{"formula": "HfZnAl", "sg": "P-6m2", "xc": "DFT (r2SCAN)", "number of 5d electrons per hafnium atom in filled states": 3.5, "hafnium 5d band centre (filled states only, Fermi level at zero) [eV]": -2.24, "number of 3d electrons per zinc atom in filled states": 9.9, "zinc 3d band centre (filled states only, Fermi level at zero) [eV]": -7.71, "number of 3p electrons per aluminum atom in filled states": 2.7, "aluminum 3p band centre (filled states only, Fermi level at zero) [eV]": -3.29}
{"formula": "Ag2CuTaTe4", "sg": "P-42m", "xc": "r²SCAN and r²SCAN+rVV10", "remark": "signs depend on the cell's orientation", "ionic contribution to the Pockels coefficient r63 [pm/V]": 0.24, "ionic contribution to the Pockels coefficient r41 [pm/V]": 0.55}
{"formula": "C15 CaPd2", "xc": "DFT (r2SCAN)", "TCR at room temperature [% per K]": 0.35, "ρ(77 K) [uOhm cm]": 4.1, "resistivity of a 8 nm nanowire along the most favorable of the three axes at room temperature [uOhm cm]": 42, "current-weighted MFP at room temperature [nm]": 8.8, "Drude relaxation time at room temperature [fs]": 16, "κe (Wiedemann–Franz, 300 K) [W/m·K]": 36}
{"formula": "Li2Lu3Ge3", "sg": "Cmcm", "xc": "DFT (r2SCAN)", "D(EF) [per eV per atom]": 0.24}
{"formula": "Zr3CuN", "sg": "Cmcm", "xc": "DFT (r2SCAN)", "enthalpy of formation [eV/atom]": -0.95}
{"formula": "SrAl2Si2O8", "sg": "C2/c", "xc": "hybrid DFT (HSE06)", "calculated energy gap [eV]": 6.54}
{"formula": "AgAlTe2", "sg": "I-42d", "case": "(102) surface, ending in Te over Ag2Al2Te2", "xc": "r²SCAN+rVV10", "outward relaxation of surface Te atoms relative to the slab center [Å]": 0.46}
{"formula": "rock-salt lutetium monosulfide", "xc": "DFT (r2SCAN)", "bulk modulus B0 [GPa]": 111}
{"formula": "Cs3MnCl7", "sg": "P4/mbm", "xc": "r²SCAN + SOC", "anisotropy constant K [MJ/m³]": -0.0057, "MCA energy [meV per magnetic atom]": -0.012, "spin-only saturation magnetization μ₀M_s [T]": 0.10}
{"formula": "C8H10BrN3O2", "sg": "Cc", "xc": "r²SCAN+rVV10", "formation energy relative to the convex hull [meV atom⁻¹]": 182, "cohesive energy [eV/atom]": 4.74, "density [g/cm3]": 1.88}
{"formula": "AgMnO4 (silver(I) permanganate)", "sg": "P21/c", "case": "point defect Mn_{i}", "xc": "r²SCAN with HSE06 band edges", "E(2+/+) - E_VBM [eV]": 0.56, "E_CBM - E(2+/+) [eV]": 0.88, "E(+/0) - E_VBM [eV]": 0.92}
{"formula": "a-Sn0.52In0.48O1.76", "xc": "r²SCAN+rVV10", "remark": "a learned potential made the glass; this method failed its lab check; its conductivities tend to be low", "κAF at room temperature [W/m·K]": 0.798, "α(300 K) [mm²/s]": 0.325}
{"formula": "NbPd2Al", "sg": "P4/mmm", "case": "pressurized to 4 GPa", "xc": "hybrid DFT (HSE06)", "calculated energy gap [eV]": 0.00}
{"formula": "Sr2PdAl3", "sg": "P63/mmc", "xc": "DFT (r2SCAN)", "shear modulus G [GPa]": 36.7, "Young's modulus E [GPa]": 90.4, "Poisson ratio": 0.23, "density [g/cm3]": 4.45, "incompressibility K [GPa]": 54.6, "Ranganathan–Ostoja-Starzewski anisotropy index": 0.13}
{"formula": "SrBi2O6", "sg": "P63/mcm", "xc": "DFT (r2SCAN)", "remark": "without LO-TO splitting", "highest-frequency Γ mode without LO–TO splitting [1/cm]": 578}
{"formula": "SrCaAg2Zn2Si4", "sg": "C222", "xc": "DFT (PBEsol)", "remark": "without LO-TO splitting", "highest-frequency Γ mode without LO–TO splitting [1/cm]": 429}
{"formula": "Ra3SnSi3Se", "sg": "Cc", "xc": "r²SCAN+rVV10", "bulk modulus B0 [GPa]": 33}
{"formula": "Y3Rh9Sn3Si2", "sg": "P-62m", "xc": "DFT (r2SCAN)", "ρλ along the worst axis [×10⁻¹⁶ Ω m²]": 112}
{"formula": "TaMoRh6", "sg": "P4/mmm", "xc": "DFT (r2SCAN)", "ρλ along the worst axis [×10⁻¹⁶ Ω m²]": 10.4}
{"formula": "La5LuSi12N22", "sg": "P4nc", "xc": "PBEsol, at the ground state's structure", "estimated EC − E_5d(Ce³⁺) [eV]": 0.75}
{"formula": "Nb3SeI4Cl3", "sg": "P3m1", "xc": "r²SCAN+rVV10", "mean Bader effective charge QB of Nb [e]": 1.46, "mean Bader effective charge QB of Se [e]": -0.70, "mean Bader effective charge QB of I [e]": -0.46, "mean Bader effective charge QB of Cl [e]": -0.60}
{"formula": "Fe2RuAl3", "sg": "P4/mmm", "xc": "SevenNet-l3i5 (machine-learned potential)", "remark": "without LO-TO splitting", "highest-frequency Γ mode without LO–TO splitting [1/cm]": 349}
{"formula": "wolframite-type scandium orthoniobate", "sg": "P2/c", "xc": "r²SCAN+rVV10 (on a learned potential's structures, which DFT didn't relax again where its forces were small, with any size correction from that potential's own relaxations)", "remark": "here with no correction for the supercell's size", "migration barrier Em for 3D O diffusion by the vacancy mechanism [eV]": 1.41}
{"formula": "ZrRh4Al5", "sg": "P4/mmm", "xc": "DFT (r2SCAN)", "unscreened plasma frequency [eV]": 3.73, "Fermi velocity vF (rms) [×10⁵ m/s]": 5.27, "bulk resistivity × electron mean free path [×10⁻¹⁶ Ω m²]": 20.7, "smallest principal plasma frequency [eV]": 3.40, "maximum plasma frequency [eV]": 3.88, "ρλ product along the best axis [×10⁻¹⁶ Ω m²]": 18.0}